Computed values

Na<sub>2</sub>Te [No. 194] / MACE-MPA-0 (machine-learned potential) / unit cell volume 168.6 Å³ / number of formula units Z 2 / volume per atom 28.09 Å³
LiTa<sub>3</sub>O<sub>8</sub> [No. 15] / MACE-MPA-0 (machine-learned potential) / unit cell volume (48 atoms) 570.3 Å³
Li<sub>2</sub>MgGa [No. 225] / BEEF-vdW / unit cell volume (Z = 4) 267.0 Å³ / volume per atom 16.69 Å³
LaYCu2S4 [P-3m1] / DFT-PBEsol / unit cell volume 214.3 Å³ / number of atoms in the cell 8
Cs<sub>4</sub>MgAsP [No. 160] / r2SCANh / unit cell volume (hexagonal axes, Z = 3) 999.1 Å³
Mg<sub>4</sub>HgSe<sub>5</sub> [No. 160] / DFT-HSE06 / unit cell volume (hexagonal axes) 810.3 Å³ / number of formula units Z 3 / volume per atom 27.01 Å³
MgLuYAl [No. 216] / DFT-r2SCAN / unit cell volume 383.5 Å³ / number of atoms in the cell 16
LaB<sub>2</sub>O<sub>4</sub>Br [No. 2] / DFT-PBEsol / unit cell volume (Z = 2) 221.7 Å³ / volume per atom 13.86 Å³
In<sub>2</sub>GaAs<sub>3</sub> [No. 139] / r2SCAN+rVV10 / unit cell volume (12 atoms) 257.2 Å³
MgZn<sub>4</sub>O<sub>5</sub> [No. 36] / r2SCANh / unit cell volume 469.6 Å³ / number of atoms in the cell 40 / volume per atom 11.74 Å³
HfV<sub>2</sub>O<sub>6</sub> [No. 5] / DFT-PBE / unit cell volume 370.8 Å³ / number of formula units Z 2
SiCl<sub>4</sub> [No. 121] / rVV10 / unit cell volume 270.3 Å³ / number of formula units Z 2 / volume per atom 27.03 Å³
NaLi<sub>5</sub>Ni<sub>6</sub>Sn<sub>6</sub> [No. 11] / DFT-r2SCAN / unit cell volume 578.2 Å³ / number of atoms in the cell 36
Sc<sub>2</sub>Pb<sub>3</sub>Ge [No. 6] / DFT-PBEsol / unit cell volume 140.0 Å³ / number of atoms in the cell 6 / volume per atom 23.34 Å³
KNa3Si4 [Cc] / DFT-r2SCAN / unit cell volume 821.4 Å³ / number of formula units Z 4
Sn2PtS3Se3 [P3m1] / r2SCAN+D3(BJ) / unit cell volume 206.8 Å³ / number of atoms in the cell 9